Simulation summary

Hf5BN4 (I4/m), at p = 3 GPa | r2SCAN | volume 12 Å³ per atom
Rb3La2NpSe6 (C2/m) | r²SCAN+rVV10 | magnetisation 0.12 T
Hf2C (P-3m1) | WC | density of states within about 0.2 eV of the Fermi level 0.680 states/eV per atom | mean Fermi velocity 3.305 10⁵ m/s
TaTi2InB (P4/mmm) | AM05 | formation energy -0.3 eV per atom
4H-silicon carbide, nitrogen interstitial defect next to a carbon-on-silicon antisite | HSE06 (remark: C_Si–N_i(+2) can rearrange into a lower defect; the host may rearrange around C_Si–N_i(+2); C_Si–N_i can rearrange into a lower defect) | net spin moment (charge +2) 1 μB
CsSnTe2S (P1) | r2SCAN | shear modulus (Hill average) 6.23 GPa | Young's modulus (Hill average) 16.17 GPa | highest zone-centre vibration of the computed cell 330.4 cm⁻¹ | Poisson's ratio (Hill average) 0.298 | longitudinal speed of sound in a polycrystal 2.197 km/s | transverse speed of sound in a polycrystal 1.177 km/s
Ca5Ga2Sb6 (Pbam), mobile electrons | r²SCAN + spin-orbit coupling (remark: The undoped crystal's own electrons and holes change the coefficient by 10 μV/K or more up to 10¹⁹ per cm³ at 300 K, up to 10²⁰ at 600 K and up to 10²⁰ at 900 K, and the second set's often at heavier doping and lower temperature too. Those values hang on the gap, and on giving electrons and holes the same relaxation time. r2SCAN usually makes a gap too narrow. HSE06 gives these bands a gap of 0.30 eV) | highest power factor over relaxation time (with a coefficient of at least 100 microvolt per K, 900 K) 13 ×10¹⁰ W/(m K² s)
Sr6Au2Ga (Fmmm) | r²SCAN+rVV10 | permittivity at 633 nm (ε1) -8.6 | permittivity at 633 nm (ε2) 11
6H SiC(10-10) on Fm-3m PbSe(100) | r²SCAN+rVV10 | shortest distance across 2.01 Å
KCuZrTe3 (Pnma), temperature: 300 | r2SCAN | lattice thermal conductivity in its best direction at 300 K by the Boltzmann equation in r2SCAN 2.11 W/(m K) | mean lattice thermal conductivity with one isotope of each element at 300 K by the Boltzmann equation in r2SCAN 1.14 W/(m K) | share of the heat-carrying phonons' scattering that is by four-phonon collisions at 300 K by the Boltzmann equation in r2SCAN 9.6 % | free path beyond which half of the heat is carried at 300 K by the Boltzmann equation in r2SCAN 10.8 nm | lattice thermal conductivity along a at 300 K by the Boltzmann equation in r2SCAN 0.93 W/(m K) | lattice thermal conductivity along b at 300 K by the Boltzmann equation in r2SCAN 2.11 W/(m K)
Ba2NiSi3 (Fmmm) | r2SCAN | states at the Fermi level per eV per atom of its element (Ba 5d) 0.60 | states at the Fermi level per eV per atom of its element (Ni 3d) 0.95 | states at the Fermi level per eV per atom of its element (Si 3p) 0.58
Zn5Se4S (I-4) | r²SCAN+rVV10 | density 5.15 g/cm³ | energy above competing phases 3 meV/atom | cohesive energy 3.08 eV/atom
cubic AlSb(110) covered by monoclinic CuAl(11-2) | r²SCAN+rVV10 | shortest distance across 2.53 Å | interface dipole -0.09 eV
MoIrSi (P-62m) | MS2 (remark: doubtful: it includes the strain energy of another functional's geometry) | formation energy -0.4 eV per atom
Sc2RuZn2 (I4/mmm) | r2SCAN | unscreened plasma energy of free electrons 4.63 eV | least unscreened plasma energy over polarisations 3.96 eV | lowest plasmon 12.88 eV | sunlight absorbed by an opaque piece 40 % | daylight through a 10 nm film 17 % | width of hyperbolic range 0.00 eV
Ga3AlN4 (R3m), +1.6% uniaxial strain along [11-20] | r2SCAN (remark: without LO-TO splitting) | highest zone-center phonon frequency 781 cm⁻¹